{"formula": "YCo6Ge6", "sg": "Immm", "xc": "DFT-r2SCAN", "net magnetization [Bohr magnetons per atom]": 0.00}
{"formula": "C4H6N4O4", "sg": "P-1", "xc": "r²SCAN+rVV10", "electron effective mass along a [mₑ]": 2.0, "electron effective mass at 22° from the normal to the ac plane [mₑ]": 30}